First-principles data

[DFT (PBE)] NiAs-type magnesium selenide (space group P63/mmc): unit cell volume (4 atoms) = 83.71 Å³, volume per atom = 20.93 Å³
[SOGGA] MnCo (space group P4/mmm): unit cell volume = 20.06 Å³, number of formula units Z = 1, volume per atom = 10.03 Å³
[DFT (r2SCAN)] MgAu2Al (space group P63/mmc): unit cell volume = 142.9 Å³, number of atoms in the cell = 8
[DFT (r2SCAN)] Na3Sc2F9 (space group R32): unit cell volume (hexagonal axes) = 760.6 Å³, number of formula units Z = 3
[DFT (PBE)] luzonite-type In3GaAs4 (space group P-43m): unit cell volume = 227.4 Å³, number of formula units Z = 1
[DFT (r2SCAN)] Ni9Au2O13 (space group Pm): unit cell volume = 490.6 Å³, number of atoms in the cell = 48
[r2SCAN+U] MnTaO3F (space group Pc): unit cell volume = 145.4 Å³, number of atoms in the cell = 12
[DFT (LDA)] C24H12B2N4S4 (space group P-1): unit cell volume (46 atoms) = 516.2 Å³
[PET-MAD-S 1.6 (machine-learned potential)] Zr5SiN8 (space group I-4): unit cell volume = 370.9 Å³, number of atoms in the cell = 28, volume per atom = 13.25 Å³
[r2SCAN+U] TlFeOF2 (space group Imma): unit cell volume (Z = 4) = 271.4 Å³
[DFT (r2SCAN)] UPtAs (space group Cc): unit cell volume (12 atoms) = 256.2 Å³, volume per atom = 21.35 Å³
[DFT (PBEsol)] alpha-caesium chloride: unit cell volume (2 atoms) = 67.48 Å³